Computed values

ScIr2In (Fm-3m) was studied in r²SCAN, where its density equals 13.68 g/cm³, its energy above competing phases equals -20 meV/atom, its cohesive energy equals 5.90 eV/atom and its states at Fermi level equals 0.11 per eV per atom.